Calculated properties

* AcAuNb₂O₇ in P4/mmm: r²SCAN volume of the unit cell 185.6 Å³, number of atoms in the cell 11, volume per atom 16.87 Å³
* SrTiO₃ in R-3c: PET-OMat-S (machine-learned potential) volume of the unit cell (hexagonal axes, 30 atoms) 367.2 Å³
* V2CrCu in P4/mmm: HSE volume of the unit cell 48.86 Å³, number of atoms in the cell 4
* Ni₂Zn₁₄Si₁₇P₃₁ in P2: r²SCAN volume of the unit cell (64 atoms) 1197 Å³
* AgIn₂Sn₂ in Fmm2: TPSS volume of the unit cell (Z = 4) 491.5 Å³, volume per atom 24.57 Å³
* Li₂CdSiSe₄ in I-4: r²SCAN volume of the unit cell (16 atoms) 389.1 Å³, volume per atom 24.32 Å³
* Cs₅KAsI₃ in P2₁/m: r²SCAN volume of the unit cell 1148 Å³, number of formula units Z 2
* RbAuI3 in C2/m: r²SCAN volume of the unit cell (20 atoms) 845.8 Å³
* Sn₂PbGeSi₈ in Cm: GGA-PBE volume of the unit cell 598.6 Å³, number of formula units Z 2
* Th₂CS₂ in P-3m1: r2SCAN+rVV10 volume of the unit cell (Z = 1) 124.7 Å³
* B₂PSb in R3m: GGA-PBEsol volume of the unit cell (hexagonal axes) 350.9 Å³, number of atoms in the cell 24, volume per atom 14.62 Å³
* Zr₄TaC₄ in I4/m: r²SCAN volume of the unit cell (Z = 2) 252.6 Å³, volume per atom 14.03 Å³
* Cd₂In₂S₅ in R3m: r2SCAN+rVV10 volume of the unit cell (hexagonal axes) 653.9 Å³, number of formula units Z 3, volume per atom 24.22 Å³
* Ca₂Sn₃As in Cm: SevenNet-l3i5 (machine-learned potential) volume of the unit cell (Z = 4) 660.0 Å³
* MoSiC2 in P63mc: PET-OMAD-S (machine-learned potential) volume of the unit cell (8 atoms) 91.54 Å³
* CoRuP in P4/nmm: r²SCAN volume of the unit cell 70.98 Å³, number of atoms in the cell 6
* HgZnTe₂ in R3m: Stillinger-Weber (force field) volume of the unit cell (hexagonal axes) 370.6 Å³, number of atoms in the cell 12, volume per atom 30.89 Å³
* 1T-PtS2 in P-3m1: HSE06+D3 volume of the unit cell 55.39 Å³, number of atoms in the cell 3
* Pt2FeNi2Si2 in C2/m: r²SCAN volume of the unit cell 177.4 Å³, number of formula units Z 2
* Ge3SiO8 in P2/m: MACE-MPA-0+D3(BJ) (machine-learned potential) volume of the unit cell (12 atoms) 109.7 Å³, volume per atom 9.138 Å³
* Li₂CN₂ in I4/mmm: r²SCAN volume of the unit cell 115.6 Å³, number of formula units Z 2
* W₃N in P6₃22: BEEF-vdW volume of the unit cell (8 atoms) 107.9 Å³
* V₂Al in I4/mmm: HSEsol+SOC volume of the unit cell (6 atoms) 81.63 Å³
* Y₆C₂OS₃ in C2/m: r²SCAN volume of the unit cell (24 atoms) 441.4 Å³
* KCd₂Ge₂As₃ in R-3m: r²SCAN volume of the unit cell (hexagonal axes) 630.9 Å³, number of formula units Z 3
* layered LiCoO2 in R-3m: r2SCAN+U volume of the unit cell (hexagonal axes) 95.52 Å³, number of formula units Z 3
* Ag2Au2Zn in C2/m: r²SCAN volume of the unit cell (Z = 2) 167.5 Å³, volume per atom 16.75 Å³
* FeSn₅ in I4/mcm: HSE12 volume of the unit cell 604.1 Å³, number of atoms in the cell 24, volume per atom 25.17 Å³
* CaF2-type NiSi₂: GGA-PBE volume of the unit cell 161.9 Å³, number of formula units Z 4
* Ag₇CuNi₄Sn₄ in Pm: GGA-PBE volume of the unit cell (Z = 1) 270.5 Å³
* InGa2AlO6 in R3: PBE+D3 volume of the unit cell (hexagonal axes) 310.6 Å³, number of formula units Z 3
* RhPdBi₄ in Cm: r²SCAN volume of the unit cell (Z = 2) 307.1 Å³